Computed values

Calculations on Ba2MnO4 [Pnma] with DFT-HSE06 yield a max abs(m) in Mn atomic spheres of 2.32 μB. With DFT-HSE06, we obtain for CoLi$_{3}$Na$_{3}$Br$_{8}$ [#166] a max abs(m) in Co atomic spheres of 2.70 μB.